First-principles data

Task: estimate the r2SCANh result for tetragonal PbS2 (lead(IV) sulfide) in I4/mcm, tetragonal.
Answer: volume of the conventional unit cell (12 atoms) 284.0 Å³

Q: What does DFT-PBE give for rhombohedral ZrSi4Ge5 in R3m, rhombohedral?
A: The volume of the unit cell (hexagonal axes, Z = 3) is 701.3 Å³ and the volume per atom is 23.38 Å³.

Task: estimate the r2SCAN+rVV10 result for TaVSbTe6 in P21/m.
Answer: unit cell volume (Z = 2) 504.4 Å³ and volume per atom 28.02 Å³

Q: What does MACE-MPA-0 (machine-learned potential) give for orthorhombic V2MoCoIr2Si3 in Amm2, orthorhombic?
A: The unit cell volume is 238.4 Å³ and the number of formula units Z is 2.

Task: estimate the MACE-MPA-0+D3(BJ) (machine-learned potential) result for rhombohedral Rh4BiP3S4 in R3, rhombohedral.
Answer: unit cell volume (hexagonal axes, Z = 3) 586.7 Å³

Task: estimate the DFT-PBEsol result for rhombohedral BeCdZn2S4 in R3m, rhombohedral.
Answer: cell volume V (hexagonal axes, Z = 3) 460.5 Å³

Q: What does DFT (r2SCAN) give for cubic Ba2BiScO6 in Fm-3m, cubic?
A: The cell volume (40 atoms) is 589.2 Å³.

Q: What does DFT (r2SCAN) give for trigonal Li2Nb7O11 in P-3m1, trigonal?
A: The cell volume V (20 atoms) is 237.0 Å³.

Task: estimate the DFT (r2SCAN) result for cubic In7AlSb8 in F-43m, cubic.
Answer: cell volume V (64 atoms) 2204 Å³

Task: estimate the DFT (r2SCAN) result for monoclinic CaLaAl3O7 in P21, monoclinic.
Answer: cell volume V 313.9 Å³, number of formula units Z 2 and volume per atom 13.08 Å³

Q: What does DFT-PBEsol give for trigonal Fe6SnGe2Si3 in P3m1, trigonal?
A: The cell volume is 162.6 Å³ and the number of atoms in the cell is 12.

Q: What does DFT-PBEsol give for hexagonal LuPdAl in P-62m, hexagonal?
A: The volume of the conventional unit cell (Z = 3) is 167.0 Å³ and the volume per atom is 18.55 Å³.

Task: estimate the DFT (r2SCAN) result for K4MnN3 in C2/m.
Answer: conventional cell volume 836.5 Å³ and number of atoms in the cell 32

Task: estimate the PBE+D4 result for orthorhombic InAs (indium arsenide) in Immm, orthorhombic.
Answer: unit-cell volume (Z = 2) 92.10 Å³

Task: estimate the EAM (force field) result for monoclinic TiTa3 in C2/m, monoclinic.
Answer: cell volume V 143.2 Å³ and number of atoms in the cell 8

Task: estimate the PET-OMat-S (machine-learned potential) result for tetragonal GeSc2S2Te2 in I-4m2, tetragonal.
Answer: conventional cell volume 348.1 Å³ and number of atoms in the cell 14

Task: estimate the DFT (r2SCAN) result for cubic Lu4MgNi in F-43m, cubic.
Answer: unit cell volume (Z = 16) 2337 Å³ and volume per atom 24.34 Å³

Q: What does MACE-MPA-0+D3(BJ) (machine-learned potential) give for monoclinic CuBi3O6 in P2/m, monoclinic?
A: The volume of the unit cell is 147.0 Å³ and the number of formula units Z is 1.

Q: What does DFT (r2SCAN) give for inverse perovskite lithium barium hydride?
A: The unit cell volume is 63.95 Å³ and the number of atoms in the cell is 5.

Task: estimate the SevenNet-0 (machine-learned potential) result for monoclinic PdNiGeSi in Pm, monoclinic.
Answer: unit cell volume (Z = 2) 114.8 Å³

Task: estimate the DFT-PBEsol result for orthorhombic MnFe2Co in Immm, orthorhombic.
Answer: cell volume V (8 atoms) 86.70 Å³

Q: What does Stillinger-Weber (force field) give for CdHgSTe in P3m1?
A: The cell volume is 116.0 Å³ and the number of formula units Z is 1.

Task: estimate the SOGGA result for V2Mo in Fmmm.
Answer: volume of the unit cell 164.1 Å³ and number of formula units Z 4

Task: estimate the vdW-DF2 result for tetragonal Ta2W2Ag in I4/mmm, tetragonal (remark: doubtful: it relaxed to a cell whose proportions differ from the given one's by over 8%).
Answer: volume of the unit cell 186.8 Å³ and number of formula units Z 2

Q: What does DFT (r2SCAN) give for orthorhombic Ta3W2C5 in Immm, orthorhombic?
A: The unit-cell volume (Z = 2) is 216.1 Å³ and the volume per atom is 10.81 Å³.

Task: estimate the DFT (r2SCAN) result for hexagonal Mg3PtAl3Ge2 in P-62m, hexagonal.
Answer: unit cell volume (9 atoms) 157.4 Å³

Q: What does DFT (r2SCAN) give for monoclinic Hf4O7(TeO3) in P21, monoclinic?
A: The cell volume (30 atoms) is 369.9 Å³ and the volume per atom is 12.33 Å³.

Q: What does r2SCAN+rVV10 give for orthorhombic Ba2PrInSe5 in Cmc21, orthorhombic?
A: The unit cell volume (Z = 4) is 1102 Å³.

Task: estimate the TPSS result for niobium germanium carbide MAX phase in P63/mmc, hexagonal.
Answer: volume of the conventional unit cell 116.0 Å³, number of formula units Z 2 and volume per atom 14.50 Å³

Task: estimate the DFT-PBEsol result for Ti3GaC2 MAX phase.
Answer: unit cell volume 146.8 Å³ and number of formula units Z 2

Task: estimate the rev-vdW-DF2 result for rhombohedral TiSiC2 in R3m, rhombohedral.
Answer: unit-cell volume (hexagonal axes) 141.5 Å³ and number of atoms in the cell 12

Q: What does r2SCAN+rVV10 give for tetragonal ZnSnSe3 in I-42d, tetragonal?
A: The volume of the unit cell (40 atoms) is 1061 Å³.